{"compound": "ScFeRu", "space_group": "Imma", "method": "r2SCAN", "free-carrier plasma energy without interband screening [eV]": 3.88, "minimum unscreened plasma energy over polarizations [eV]": 3.37, "lowest volume plasmon energy Ep [eV]": 9.46, "−ε′/ε″ (633 nm)": 0.21, "absorptance averaged over the solar spectrum in the opaque limit [%]": 37, "visible light transmission (VLT) through a 10 nm film [%]": 18}
{"compound": "palladium tin silicide Pd7SnSi2", "space_group": "I4/mmm", "method": "r2SCAN", "free-carrier plasma energy without interband screening [eV]": 5.31, "minimum unscreened plasma energy over polarizations [eV]": 5.19, "lowest volume plasmon energy Ep [eV]": 16.52, "−ε′/ε″ (633 nm)": 0.23, "absorptance averaged over the solar spectrum in the opaque limit [%]": 38, "visible light transmission (VLT) through a 10 nm film [%]": 25}
{"compound": "Y4SiSe2S", "space_group": "P2/m", "method": "r2SCAN", "free-carrier plasma energy without interband screening [eV]": 4.13, "minimum unscreened plasma energy over polarizations [eV]": 3.67, "lowest volume plasmon energy Ep [eV]": 16.85, "absorptance averaged over the solar spectrum in the opaque limit [%]": 57, "visible light transmission (VLT) through a 10 nm film [%]": 54, "energy width ΔE of the hyperbolic window [eV]": 0.00}
{"compound": "intermetallic Ni2IrPt2", "space_group": "R-3m", "method": "r2SCAN", "free-carrier plasma energy without interband screening [eV]": 6.29, "minimum unscreened plasma energy over polarizations [eV]": 3.73, "−ε′/ε″ (633 nm)": 0.84, "absorptance averaged over the solar spectrum in the opaque limit [%]": 24, "visible light transmission (VLT) through a 10 nm film [%]": 17, "energy width ΔE of the hyperbolic window [eV]": 0.00}
{"compound": "ErNi4As2", "space_group": "P42/mnm", "method": "r2SCAN", "free-carrier plasma energy without interband screening [eV]": 2.97, "minimum unscreened plasma energy over polarizations [eV]": 2.56, "lowest volume plasmon energy Ep [eV]": 18.94, "−ε′/ε″ (633 nm)": 0.15, "absorptance averaged over the solar spectrum in the opaque limit [%]": 43, "visible light transmission (VLT) through a 10 nm film [%]": 34}
{"compound": "intermetallic MgNi4Al3", "space_group": "R-3m", "method": "r2SCAN", "free-carrier plasma energy without interband screening [eV]": 6.56, "minimum unscreened plasma energy over polarizations [eV]": 6.14, "−ε′/ε″ (633 nm)": 0.12, "absorptance averaged over the solar spectrum in the opaque limit [%]": 37, "visible light transmission (VLT) through a 10 nm film [%]": 42, "avg. Im ε_inter for λ from 800 to 2500 nm": 8.9}
{"compound": "Ca2Rh2Zn", "space_group": "C2/c", "method": "r2SCAN", "free-carrier plasma energy without interband screening [eV]": 2.82, "minimum unscreened plasma energy over polarizations [eV]": 2.42, "lowest volume plasmon energy Ep [eV]": 7.92, "−ε′/ε″ (633 nm)": 0.01, "absorptance averaged over the solar spectrum in the opaque limit [%]": 46, "visible light transmission (VLT) through a 10 nm film [%]": 28}
{"compound": "intermetallic Ca3MgAg8", "space_group": "R3m", "method": "r2SCAN", "free-carrier plasma energy without interband screening [eV]": 4.71, "minimum unscreened plasma energy over polarizations [eV]": 4.41, "lowest volume plasmon energy Ep [eV]": 9.04, "−ε′/ε″ (633 nm)": 2.5, "absorptance averaged over the solar spectrum in the opaque limit [%]": 19, "visible light transmission (VLT) through a 10 nm film [%]": 52}
{"compound": "Sr2Cu4Ge3Si", "space_group": "P-4m2", "method": "r2SCAN", "free-carrier plasma energy without interband screening [eV]": 5.71, "minimum unscreened plasma energy over polarizations [eV]": 4.60, "lowest volume plasmon energy Ep [eV]": 13.95, "−ε′/ε″ (633 nm)": 1.0, "absorptance averaged over the solar spectrum in the opaque limit [%]": 36, "visible light transmission (VLT) through a 10 nm film [%]": 48}
{"compound": "zirconium nickel phosphide ZrNi5P2", "space_group": "Immm", "method": "r2SCAN", "free-carrier plasma energy without interband screening [eV]": 3.23, "minimum unscreened plasma energy over polarizations [eV]": 3.03, "lowest volume plasmon energy Ep [eV]": 19.61, "−ε′/ε″ (633 nm)": 0.11, "absorptance averaged over the solar spectrum in the opaque limit [%]": 45, "visible light transmission (VLT) through a 10 nm film [%]": 30}
{"compound": "Pt6Sr2BAs", "space_group": "I4mm", "method": "r2SCAN", "free-carrier plasma energy without interband screening [eV]": 3.57, "minimum unscreened plasma energy over polarizations [eV]": 3.31, "lowest volume plasmon energy Ep [eV]": 13.82, "−ε′/ε″ (633 nm)": 0.06, "absorptance averaged over the solar spectrum in the opaque limit [%]": 43, "visible light transmission (VLT) through a 10 nm film [%]": 19}
{"compound": "Ba2Rh2In3", "space_group": "C2/m", "method": "r2SCAN", "free-carrier plasma energy without interband screening [eV]": 2.87, "minimum unscreened plasma energy over polarizations [eV]": 2.26, "lowest volume plasmon energy Ep [eV]": 10.37, "absorptance averaged over the solar spectrum in the opaque limit [%]": 45, "visible light transmission (VLT) through a 10 nm film [%]": 30, "energy width ΔE of the hyperbolic window [eV]": 0.00}